Computed values

Formula  Symmetry  Case  Functional  Remark  Result
KYbSiS$_4$  P2$_1$  -  revPBE+D3  -  formation energy per atom -1.36 eV atom⁻¹
Au$_4$InSi  P$\bar{1}$  -  r2SCAN  -  n(Si 3p) per atom summed over filled states 3.0; occupied Si 3p band center relative to the Fermi level -4.23 eV
WRh$_2$Pd  Pmmn  -  r2SCAN  -  mean imaginary part of the interband dielectric function from 800 to 2500 nm 52
Ta3WO6  R3  Zr substituting for Ta (site 3 of 3), 1 in 12  r²SCAN+rVV10+SOC  doubtful: the cells may differ in a second way, such as a distortion that only some of them made, so their differences needn't come from the stated change  electronic density of states near the Fermi level (within about 0.4 eV) 0.318 states/eV per atom
monoclinic hafnium oxide  -  defect pair of a Mg dopant on a Hf site and a F interstitial defect  PBE0  Mg_Hf–F_i(-1) can rearrange into a lower defect; Mg_Hf–F_i can rearrange into a lower defect  (-1/-3) transition level above the valence band 2.54 eV
P4$_2$/mnm tin dioxide (100)/I$\bar{4}$2d silica(001)  -  -  r²SCAN+rVV10  -  minimum distance across the interface d$_{min}$ 1.68 angstrom
FeB-type YCu  -  -  r2SCAN  -  ε$_2$^inter(3 eV) 7.3; ε$_2$^inter(5 eV) 4.6
palladium nitrate  P2$_1$/c  -  r²SCAN + spin-orbit coupling  -  intrinsic Seebeck coefficient along the direction of highest electrical conductivity at 900 K 630 μV/K; zero-doping Seebeck coefficient at 900 K in the second most conductive principal direction 628 μV/K; Seebeck coeff. (intrinsic, 3rd most conductive direction, 900 K) 861 μV/K
bismuth sulfobromide  P2$_1$/m  +1.6% (100) biaxial strain  r²SCAN+D3(BJ)  -  wavenumber of the lowest-lying optical phonon at the Brillouin zone centre (negative if imaginary) 37.81 1/cm
La$_2$YCoIn  P4/mmm  -  r2SCAN  -  orbital-resolved DOS at E$_F$ for La 5d (eV⁻¹ per La atom) 0.80; orbital-resolved DOS at E$_F$ for La 4f (eV⁻¹ per La atom) 0.12; orbital-resolved DOS at E$_F$ for Y 4d (eV⁻¹ per Y atom) 0.82; orbital-resolved DOS at E$_F$ for Co 3d (eV⁻¹ per Co atom) 0.30; orbital-resolved DOS at E$_F$ for In 5s (eV⁻¹ per In atom) 0.013; orbital-resolved DOS at E$_F$ for In 5p (eV⁻¹ per In atom) 1.03
LaRhGa$_4$Ge$_2$  P4/mmm  -  r2SCAN  -  bulk modulus K 94 GPa
C8H16Au2N8Zn  C2/m  holes  r²SCAN + spin-orbit coupling  -  S (900 K, doping 1e+18 cm⁻³) 664 μV/K; S (900 K, doping 1e+19 cm⁻³) 466 μV/K; S (900 K, doping 1e+20 cm⁻³) 265 μV/K; S (900 K, doping 1e+21 cm⁻³) 45 μV/K
La$_4$Ru$_2$Pt  Cc  -  r2SCAN  -  n(Pt 5d) per atom summed over filled states 9.0; occupied Pt 5d band center relative to the Fermi level -3.31 eV
Ga$_4$P$_3$As  P3m1  -  PBEsol  doubtful  average high-frequency dielectric constant 10.94; zero-frequency electronic refractive index (directional average) 3.308
Ge$_7$Si$_9$  P1  -  r2SCAN  -  minimum Si–Si interatomic distance 2.35 angstrom; nearest-neighbour bond length d(Ge–Si) 2.38 angstrom
AcCoTcO6  P312  -  r²SCAN+U  -  hull distance 55 meV atom⁻¹; theoretical density 6.73 g/cc; E$_{form}$ (SOC) -2.152 eV atom⁻¹
Ca$_3$IrO$_6$  Fm$\bar{3}$m  -  SCAN  -  volume per atom 13.3 Å^3/atom
Magnéli phase Ti6O11  P-1  N substituting for O (site 3 of 11), 1 in 22  r2SCAN  -  a 5.566 angstrom; cell parameter along the b axis 7.114 angstrom; lattice constant c 9.717 angstrom; average distance from the dopant site to its 3 nearest neighbors 1.896 angstrom; volumetric strain based on volume per atom 0.197 %
SnTaS$_2$  P6$_3$/mmc  (Sn_Ta + Ta_Sn) defect complex, charge: 0  r2SCAN  -  ΔE for site exchange of a nearby atom pair 6.06 eV
La4InGe2  I-42d  -  r2SCAN  -  mean La Bader volume 25.9 Å³; mean In Bader volume 40.1 Å³; mean Ge Bader volume 36.1 Å³
As$_2$Te$_3$O$_{11}$  P$\bar{1}$  -  r²SCAN and r²SCAN+rVV10  -  highest polar longitudinal optical phonon frequency 893 1/cm
silicon dichloride  Pnma  As dopant on a Si site, 1 in every 8 substituted  LDA  doubtful  calculated max. energy gap near E$_F$ 0.377 eV
Sb$_2$SeS$_2$  C2/m  -  r²SCAN+rVV10 and r²SCAN  -  position of the strongest infrared absorption band 96 1/cm; absolute infrared intensity of the most intense band 708 km/mol; total intensity of the IR-active modes 2772 km/mol; highest polar longitudinal optical phonon frequency 317 1/cm
CaZnAsN  P4/nmm  -  HSE06  -  wavenumber of the lowest-lying optical phonon at the Brillouin zone centre (negative if imaginary) -156.1 1/cm
Yb$_2$Zn(SO$_4$)$_2$(TeO$_3$)$_2$  P$\bar{1}$  -  r2SCAN  -  n(Yb 5d) per atom summed over filled states 1.2; VBM-referenced center of mass of the occupied Yb 5d partial DOS -3.70 eV; n(Yb 4f) per atom summed over filled states 13; VBM-referenced center of mass of the occupied Yb 4f partial DOS -1.35 eV; n(Zn 3d) per atom summed over filled states 9.9; VBM-referenced center of mass of the occupied Zn 3d partial DOS -3.87 eV
HgBr$_2$·H$_2$O  Cmc2$_1$  -  HSE06  -  calculated band gap 3.27 eV
Ti$_7$TaC$_8$  Fm$\bar{3}$m  -  r²SCAN+DMFT at 600 K with a fixed double counting, paramagnetic  -  DMFT gap in the paramagnetic phase 0.0 eV; m*/m$_{band}$ (DMFT) 1.05; Sommerfeld coefficient γ per formula unit from DMFT 6.3 mJ/(mol K²); largest instantaneous local magnetic moment along one axis from DMFT 1.48 μB; maximum persistent local moment μ$_{loc}$ (one Cartesian component, paramagnetic DMFT) 0.05 μB
Ag$_2$CdSiS$_4$  I$\bar{4}$2m  -  r2SCAN  signs depend on the cell's orientation  Pockels tensor component r$_{41}$ (electronic part) 0.80 pm/V; Pockels tensor component r$_{63}$ (electronic part) 0.82 pm/V
W$_3$Al$_2$GeSi$_3$  C2  -  r2SCAN  -  ε$_2$^inter(3 eV) 19; ε$_2$^inter(5 eV) 23
ilmenite zinc metastannate  -  -  r2SCAN  -  c$_V$(298 K) 0.417 kJ/(kg K)
Ta$_4$Co$_4$Si$_7$  I4/mmm  -  r2SCAN  -  electronic density of states at the Fermi level N(E$_F$) 0.43 per eV per atom
MgCdSn$_2$P$_4$  I$\bar{4}$  -  r²SCAN+rVV10 and r²SCAN  -  electron Fröhlich coupling constant 0.155; electron polaron stabilization energy 6.4 meV; polaron effective mass m*$_p$ (electron) 0.13 m₀; hole–LO-phonon Fröhlich coupling α$_h$ 0.307; polaronic binding energy of a hole 13 meV; effective LO phonon energy ħω_LO 41 meV